Simulation summary

Calculations on NbB2 (I41/amd) with DFT (r2SCAN) yield an ω_p of 8.2 eV, a root mean square electron velocity on the Fermi surface of 0.85 ×10⁶ m/s, an ω_log of 35 meV, a root-mean-square phonon energy ħω_2 weighted by electron–phonon coupling of 47 meV, a λ⟨ω²⟩ of 1500 meV² and a λ-weighted median phonon energy of 26 meV. Experimentally, Sn3N4 (Fd-3m) has a density of 7.42 g/cm³ (γ, spinel). Calculations on gamma-Sn3N4 with DFT (r2SCAN) yield an energy above hull (E_hull) of 89 meV/atom, an atomization energy per atom of 4.05 eV/atom, a ρ of 7.42 g/cm3 and a ΔE_f with SOC of 0.088 eV/atom. With DFT (r2SCAN), we obtain for carbon at the aluminum position complexed with titanium at the aluminum position (C(Al)–Ti(Al)) in α-Al2O3 (R-3c) (remark: C_Al–Ti_Al(0) has rearranged away from the named sites; C_Al–Ti_Al(-1) has rearranged away from the named sites) an acceptor ionization energy (0/-) of 4.55 eV. Calculations on Mo0.25W0.75S2 on MoSeTe with r2SCAN+rVV10 yield a binding energy per unit area of 17.64 meV/Å^2, a van der Waals gap of 3.673 Å and an interface dipole (ID) of 0.085 eV. With DD-RSH-CAM, we obtain for a vacancy on the bromine sublattice (V(Br)) in Ba2(BO3)Br (P-3m1) (remark: further charges may be stable) a trap level E_t − E_v (+/0) of 4.71 eV, a donor ionization energy (+/0) of 2.17 eV, an acceptor ionization energy (0/-) of 5.86 eV and a trap depth E_c − E_t (0/-) of 1.02 eV. With DFT (r2SCAN), we obtain for the Ta-Mo compound Ta3Mo13 (Amm2) (remark: metallic, and in good metals electrons carry most of the heat) a ratio of bulk modulus to shear modulus of 2.22, a speed of longitudinal sound waves of 6.00 km/s, a transverse speed of sound of 3.18 km/s, a Debye velocity of 3.55 km/s, a Debye temperature T_D of 420 K and a minimum phonon thermal conductivity of 1.1 W/m·K. Calculations on Be12Sn2O15 (beryllium tin oxide) (P3m1) with DFT (r2SCAN) yield an enthalpy of formation of -2.67 eV/atom. Calculations on a random solid solution of Zr0.625Sn0.375O2 (Pbcn) with hybrid DFT (HSE06) yield a calculated E_gap of 5.05 eV. Calculations on TiTaCr4 (F-43m) (-1% biaxial strain in the (110) plane) with MACE-MPA-0 (machine-learned potential) yield a lowest zone-centre optic mode frequency (negative when imaginary) of 122.9 cm-1. With DFT (r2SCAN), we obtain for KEuP4O12 (P21/c) a shear elastic modulus of 32.4 GPa, a tensile modulus of 81.7 GPa, a Poisson's ratio of 0.26, a ρ of 3.45 g/cm3, a bulk modulus B of 54.9 GPa and a universal elastic anisotropy index of 0.82. Calculations on UNF (P4/nmm) with DFT (r2SCAN) yield a density-of-states mass of conduction electrons of 11 m0, a conduction-band effective DOS at 300 K of 9.1e+20 per cm³, an energy difference from the first conduction band to the next with the same spin of 0.00 eV, a m_h* of 19 m0, a DOS effective mass m*_DOS (holes) of 27 m0 and a hole effective density of states (Nv) at 300 K of 3.5e+21 per cm³. Calculations on the V-Pt-Ga compound VPt9Ga2 (P4/mmm) with DFT (r2SCAN) yield a local magnetic moment on V of 1.30 μ_B. Calculations on Y2FeRh2Ir2B4 (Fmmm) with DFT (r2SCAN) yield a Fermi-level density of states of 0.18 per eV per atom. With DFT (r2SCAN), we obtain for the Sc-In-Sn compound Sc12In3Sn (P4/mmm) a ρλ figure of merit along the worst transport axis of 32.4 ×10⁻¹⁶ Ω m² and a spin polarization of the current of 28 %. Calculations on TiHf2O6 (titanium hafnium oxide) (P-31m) with SevenNet-0 (machine-learned potential) yield a lowest zone-centre optic mode frequency (negative when imaginary) of 14.88 cm-1. With DFT (r2SCAN), we obtain for Sc4Ir7Ge6 (scandium iridium germanide) (Im-3m) an optical absorption per unit volume of a small spherical particle in water between 400 and 700 nm of 7.4 μm²/μm³ and an optical absorption per unit volume of a small spherical particle in water between 700 and 1350 nm of 2.5 μm²/μm³.